{"compound": "trigonal ordered Cs0.5K0.5GeAs", "space_group": "#156", "method": "DFT-r2SCAN", "volume of the conventional unit cell [Å³]": 175.6, "number of atoms in the cell": 6}
{"compound": "HfTaN2", "space_group": "Pbcm", "method": "DFT-r2SCAN", "volume of the conventional unit cell (Z = 4) [Å³]": 177.1, "volume per atom [Å³]": 11.07}
{"compound": "orthorhombic barium orthostannate (Ba2SnO4)", "space_group": "#55", "method": "DFT-HSE06", "volume of the conventional unit cell (Z = 2) [Å³]": 234.4, "volume per atom [Å³]": 16.74}
{"compound": "tetragonal strontium trisulfide (SrS3)", "space_group": "#100", "method": "DFT-r2SCAN", "volume of the conventional unit cell (8 atoms) [Å³]": 182.5}
{"compound": "orthorhombic W3GeSi5", "space_group": "#44", "method": "PET-MAD-S 1.6 (machine-learned potential)", "volume of the conventional unit cell [Å³]": 245.0, "number of formula units Z": 2}
{"compound": "antifluorite potassium sulphide", "method": "DFT-PBEsol", "volume of the conventional unit cell (12 atoms) [Å³]": 391.7}
{"compound": "rhombohedral iron chromium vanadium oxide (FeCrVO7)", "space_group": "#146", "method": "PBE+U", "volume of the conventional unit cell (hexagonal axes, 30 atoms) [Å³]": 526.8}
{"compound": "Sr2TaP2", "space_group": "Pmc21", "method": "DFT-r2SCAN", "volume of the conventional unit cell [Å³]": 2025, "number of atoms in the cell": 80}
{"compound": "cubic SrPbFeNbO6", "space_group": "#216", "method": "DFT-PBEsol", "remark": "not the ground state; doubtful: two programs disagree under PBEsol", "volume of the conventional unit cell (40 atoms) [Å³]": 498.2}
{"compound": "trigonal SrZnSbH", "space_group": "#156", "method": "DFT (LDA)", "volume of the conventional unit cell [Å³]": 78.78, "number of atoms in the cell": 4}
{"compound": "rhombohedral scandium gallium oxide (ScGa3O6)", "space_group": "#146", "method": "SevenNet-0 (machine-learned potential)", "volume of the conventional unit cell (hexagonal axes, Z = 3) [Å³]": 315.8}
{"compound": "h-boron nitride", "method": "DFT (LDA)", "volume of the conventional unit cell [Å³]": 34.92, "number of formula units Z": 2}
{"compound": "beta-iron monoboride", "method": "MACE-MPA-0 (machine-learned potential)", "volume of the conventional unit cell (Z = 4) [Å³]": 67.25}
{"compound": "HfTa4C5", "space_group": "C2/m", "method": "DFT-PBEsol", "volume of the conventional unit cell (Z = 2) [Å³]": 223.5}
{"compound": "CaNiBr6", "space_group": "R-3", "method": "DFT (LDA)", "volume of the conventional unit cell (hexagonal axes, Z = 3) [Å³]": 598.1}
{"compound": "orthorhombic Zr2Ni2Sn intermetallic", "space_group": "#65", "method": "r2SCAN-L", "volume of the conventional unit cell (Z = 2) [Å³]": 176.9, "volume per atom [Å³]": 17.69}
{"compound": "orthorhombic ScTi2Nb3Mo3Ga3", "space_group": "#35", "method": "PET-OMAD-S (machine-learned potential)", "volume of the conventional unit cell (Z = 2) [Å³]": 387.9, "volume per atom [Å³]": 16.16}
{"compound": "orthorhombic TaPd2 intermetallic", "space_group": "#71", "method": "DFT-PBEsol", "volume of the conventional unit cell (Z = 2) [Å³]": 91.59, "volume per atom [Å³]": 15.27}
{"compound": "rhombohedral LiMg4Sb2As", "space_group": "#166", "method": "DFT-r2SCAN", "volume of the conventional unit cell (hexagonal axes) [Å³]": 1144, "number of atoms in the cell": 48, "volume per atom [Å³]": 23.83}
{"compound": "monoclinic Cu2PbGeS2Se2", "space_group": "#5", "method": "DFT-PBEsol", "remark": "doubtful: it relaxed to a cell whose proportions differ from the given one's by over 8%", "volume of the conventional unit cell [Å³]": 347.9, "number of atoms in the cell": 16, "volume per atom [Å³]": 21.74}
{"compound": "trigonal sodium indium lanthanum phosphide (NaIn2LaP2)", "space_group": "#164", "method": "DFT-r2SCAN", "volume of the conventional unit cell [Å³]": 138.7, "number of formula units Z": 1}
{"compound": "delafossite silver chromite", "method": "DFT-PBE", "volume of the conventional unit cell (hexagonal axes, Z = 3) [Å³]": 145.6}
{"compound": "CsLa2Te3", "space_group": "P-6m2", "method": "BEEF-vdW", "volume of the conventional unit cell (Z = 1) [Å³]": 251.6, "volume per atom [Å³]": 41.94}
{"compound": "hexagonal Ti2TaCu6 intermetallic", "space_group": "#191", "method": "DFT-PBEsol", "volume of the conventional unit cell (Z = 1) [Å³]": 117.0}
{"compound": "Al2In3N5", "space_group": "Imm2", "method": "DFT-PBEsol", "volume of the conventional unit cell [Å³]": 265.3, "number of formula units Z": 2}
{"compound": "tetragonal Rb2CdF2Cl2", "space_group": "#139", "method": "DFT-PBEsol", "volume of the conventional unit cell [Å³]": 327.9, "number of atoms in the cell": 14, "volume per atom [Å³]": 23.42}
{"compound": "orthorhombic Ge15C", "space_group": "#38", "method": "DFT-PBE", "volume of the conventional unit cell (32 atoms) [Å³]": 709.4}
{"compound": "cubic magnesium copper antimonide (Mg3Cu3Sb4)", "space_group": "#215", "method": "DFT-r2SCAN", "volume of the conventional unit cell [Å³]": 242.3, "number of formula units Z": 1}
{"compound": "tetragonal magnesium titanium oxide (MgTi2O4)", "space_group": "#88", "method": "r2SCAN+U", "volume of the conventional unit cell [Å³]": 314.4, "number of formula units Z": 4, "volume per atom [Å³]": 11.23}
{"compound": "trigonal Au3In4Sn2 intermetallic", "space_group": "#164", "method": "DFT-r2SCAN", "volume of the conventional unit cell (9 atoms) [Å³]": 217.9}
{"compound": "Ti3C2Ge", "space_group": "P63/mmc", "method": "DFT (LDA)", "volume of the conventional unit cell (Z = 2) [Å³]": 140.4}
{"compound": "monoclinic copper zinc oxide (CuZnO2)", "space_group": "#12", "method": "DFT-PBE", "volume of the conventional unit cell (Z = 4) [Å³]": 158.1}